Computed values

compound; symmetry; functional; result
LiNO₃; No. 167; r2SCANh; "unit cell volume (hexagonal axes, Z = 6) 281.4 Å³; volume per atom 9.380 Å³"
YScGa₂N₄; No. 8; PET-OMAD-S (machine-learned potential); "unit cell volume 182.2 Å³; number of formula units Z 2"
Ag₃NbS₃Se; No. 160; PET-OMat-S (machine-learned potential); "unit cell volume (hexagonal axes) 684.9 Å³; number of formula units Z 3"
Li2PdGa; F-43m; r²SCAN; "unit cell volume 221.0 Å³; number of formula units Z 4"
MgWO₄; No. 141; PBE; unit cell volume (24 atoms) 316.1 Å³
δ-NbN; -; PBEsol; "unit cell volume 83.86 Å³; number of formula units Z 4"
SbInSe2Te; R3m; SevenNet-l3i5+D3(BJ) (machine-learned potential); "unit cell volume (hexagonal axes) 400.2 Å³; number of atoms in the cell 15"
In3AlP4; Cm; PBEsol; "unit cell volume 384.6 Å³; number of formula units Z 2"
Co₂Ni₂GeSi₃; No. 6; GFN1-xTB (tight binding); unit cell volume (8 atoms) 102.8 Å³
Hf₂ZrIrN; No. 63; r²SCAN; "unit cell volume 330.4 Å³; number of atoms in the cell 20"
MnPdBe₂; No. 225; r²SCAN; unit cell volume (Z = 4) 176.2 Å³
In₂AlAs₃; No. 156; optB86b-vdW; "unit cell volume (Z = 1) 161.7 Å³; volume per atom 26.95 Å³"